Formula, Symmetry, Functional, Result
KSb₃O₄Br₂, Amm2, DFT (r2SCAN), 3p-projected electron count per K site in the occupied bands 6.0; centre of gravity of the occupied K 3p states with respect to the top of the valence band -12.04 eV; 5s-projected electron count per Sb site in the occupied bands 1.7; centre of gravity of the occupied Sb 5s states with respect to the top of the valence band -6.68 eV; 5p-projected electron count per Sb site in the occupied bands 1.5; centre of gravity of the occupied Sb 5p states with respect to the top of the valence band -3.92 eV
ytterbium aluminium garnet (Al₅Yb₃O₁₂), -, DFT (r2SCAN), 5d-projected electron count per Yb site in the occupied bands 1.1; centre of gravity of the occupied Yb 5d states with respect to the top of the valence band -3.25 eV; 4f-projected electron count per Yb site in the occupied bands 13.1; centre of gravity of the occupied Yb 4f states with respect to the top of the valence band -1.16 eV; 3p-projected electron count per Al site in the occupied bands 0.7; centre of gravity of the occupied Al 3p states with respect to the top of the valence band -3.80 eV
Sn₉K₄, P2₁/c, DFT (r2SCAN), 3p-projected electron count per K site in the occupied bands 6.0; centre of gravity of the occupied K 3p states with respect to the top of the valence band -14.94 eV; 5s-projected electron count per Sn site in the occupied bands 1.6; centre of gravity of the occupied Sn 5s states with respect to the top of the valence band -6.14 eV; 5p-projected electron count per Sn site in the occupied bands 2.6; centre of gravity of the occupied Sn 5p states with respect to the top of the valence band -1.86 eV
NaAg2OsCl8, P2/m, r²SCAN+rVV10, 4d-projected electron count per Ag site in the occupied bands 9.8; DOS-weighted average of E − EF over occupied Ag 4d states -2.54 eV; 5d-projected electron count per Os site in the occupied bands 6.0; DOS-weighted average of E − EF over occupied Os 5d states -4.00 eV; 3p-projected electron count per Cl site in the occupied bands 5.4; DOS-weighted average of E − EF over occupied Cl 3p states -3.19 eV
BaIO₃F, P2₁/c, r²SCAN+rVV10, 5p-projected electron count per Ba site in the occupied bands 5.9; centre of gravity of the occupied Ba 5p states with respect to the top of the valence band -9.43 eV; 5p-projected electron count per I site in the occupied bands 2.3; centre of gravity of the occupied I 5p states with respect to the top of the valence band -4.66 eV; 2p-projected electron count per O site in the occupied bands 5.0; centre of gravity of the occupied O 2p states with respect to the top of the valence band -1.81 eV
Pd₄ScSr₂Ge₃, P4̄m2, DFT (r2SCAN), 4p-projected electron count per Ge site in the occupied bands 3.2; DOS-weighted average of E − EF over occupied Ge 4p states -2.87 eV
GaInLaCa, F4̄3m, DFT (r2SCAN), 5d-projected electron count per La site in the occupied bands 2.3; DOS-weighted average of E − EF over occupied La 5d states -2.18 eV; 4f-projected electron count per La site in the occupied bands 0.2; DOS-weighted average of E − EF over occupied La 4f states -0.86 eV; 5s-projected electron count per In site in the occupied bands 1.3; DOS-weighted average of E − EF over occupied In 5s states -5.47 eV
La3CuAl, C2/m, DFT (r2SCAN), 3p-projected electron count per Al site in the occupied bands 2.1; DOS-weighted average of E − EF over occupied Al 3p states -1.41 eV